Simulation summary

Task: estimate the r²SCAN shifted to the HSE06 gap result for Sr2Sb2O7 weberite.
Answer: refractive index at long wavelengths 1.87, electronic permittivity 3.48, refractive index at 589 nm 1.90, birefringence at long wavelengths 0.018, birefringence at 589 nm 0.019 and Abbe number 38

Task: estimate the r²SCAN shifted to the HSE06 gap result for ordered Hg0.5Cd0.5F3 (space group R-3).
Answer: refractive index at long wavelengths 2.12, electronic permittivity 4.51, refractive index at 589 nm 2.79, birefringence at long wavelengths 0.154, birefringence at 589 nm 0.478 and onset of direct absorption at 1 per μm 2.19 eV

Task: estimate the r²SCAN+rVV10 shifted to the HSE06 gap result for CsK2At3 (space group P-3m1).
Answer: refractive index at long wavelengths 1.81, electronic permittivity 3.26, refractive index at 589 nm 1.86, birefringence at long wavelengths 0.006, birefringence at 589 nm 0.008 and Abbe number 20

Q: What does r²SCAN shifted to the HSE06 gap give for YSbO4 (space group C2/c)?
A: The refractive index at long wavelengths is 1.95, the electronic permittivity is 3.81, the refractive index at 589 nm is 1.99, the birefringence at long wavelengths is 0.051, the birefringence at 589 nm is 0.052 and the Abbe number is 39.

Task: estimate the r²SCAN shifted to the HSE06 gap result for Na3Ca3IO8 (space group R-3m).
Answer: refractive index at long wavelengths 1.70, electronic permittivity 2.88, refractive index at 589 nm 1.73, birefringence at long wavelengths 0.037, birefringence at 589 nm 0.035 and onset of direct absorption at 1 per μm 2.73 eV

Q: What does r²SCAN+rVV10 shifted to the HSE06 gap give for C2H10Co2F4N2O6P2 (space group C2/c)?
A: The refractive index at long wavelengths is 1.50, the electronic permittivity is 2.25, the refractive index at 589 nm is 1.51, the birefringence at long wavelengths is 0.032, the birefringence at 589 nm is 0.035 and the Abbe number is 90.

Task: estimate the r²SCAN shifted to the HSE06 gap result for CuPtF6 (space group Cc).
Answer: refractive index at long wavelengths 1.81, electronic permittivity 3.27, refractive index at 589 nm 1.86, birefringence at long wavelengths 0.057, birefringence at 589 nm 0.067 and Abbe number 21

Task: estimate the r²SCAN+rVV10 shifted to the HSE06 gap result for C8H11N5O4 (space group P-1).
Answer: refractive index at long wavelengths 1.72, electronic permittivity 2.98, refractive index at 589 nm 1.76, birefringence at long wavelengths 0.458, birefringence at 589 nm 0.507 and Abbe number 26

Task: estimate the r²SCAN+U+rVV10 shifted to the HSE06 gap result for RbKCoBr4 (space group P21/m).
Answer: refractive index at long wavelengths 1.71, electronic permittivity 2.91, refractive index at 589 nm 1.74, birefringence at long wavelengths 0.009, birefringence at 589 nm 0.007 and Abbe number 32

Q: What does r²SCAN shifted to the HSE06 gap give for Cm(OH)2Br (space group P21/m)?
A: The refractive index at long wavelengths is 1.93, the electronic permittivity is 3.71, the refractive index at 589 nm is 1.96, the birefringence at long wavelengths is 0.056, the birefringence at 589 nm is 0.058 and the Abbe number is 43.

Q: What does r²SCAN+rVV10 shifted to the HSE06 gap give for CaAgBiTe3 (space group P21/m)?
A: The refractive index at long wavelengths is 3.58, the electronic permittivity is 12.8, the refractive index at 589 nm is 4.95, the birefringence at long wavelengths is 0.232, the birefringence at 589 nm is 0.522 and the onset of direct absorption at 1 per μm is 1.83 eV.

Q: What does r²SCAN shifted to the HSE06 gap give for Ca2ScNpN4 (space group P2/m)?
A: The refractive index at long wavelengths is 2.65, the electronic permittivity is 7.02, the refractive index at 589 nm is 2.80, the birefringence at long wavelengths is 0.403, the birefringence at 589 nm is 0.306 and the onset of direct absorption at 1 per μm is 1.70 eV.

Q: What does r²SCAN+rVV10 shifted to the HSE06 gap give for NaSr2AlAs3 (space group C2/m)?
A: The refractive index at long wavelengths is 2.83, the electronic permittivity is 7.98, the refractive index at 589 nm is 3.23, the birefringence at long wavelengths is 0.197, the birefringence at 589 nm is 0.356 and the onset of direct absorption at 1 per μm is 1.66 eV.

Q: What does r²SCAN+rVV10 shifted to the HSE06 gap give for BaAg2SiTeS3 (space group Cm)?
A: The refractive index at long wavelengths is 2.50, the electronic permittivity is 6.27, the refractive index at 589 nm is 2.69, the birefringence at long wavelengths is 0.189, the birefringence at 589 nm is 0.240 and the onset of direct absorption at 1 per μm is 2.82 eV.

Task: estimate the r²SCAN+U shifted to the HSE06 gap result for Fe2(CO3)3 (space group R3).
Answer: refractive index at long wavelengths 1.81, electronic permittivity 3.28, refractive index at 589 nm 1.88, birefringence at long wavelengths 0.003, birefringence at 589 nm 0.007 and Abbe number 14

Task: estimate the r²SCAN shifted to the HSE06 gap result for Sr2Sb2O2Se3 (space group C2/m).
Answer: refractive index at long wavelengths 3.20, electronic permittivity 10.2, refractive index at 589 nm 4.66, birefringence at long wavelengths 1.356, birefringence at 589 nm 3.529 and onset of direct absorption at 1 per μm 1.28 eV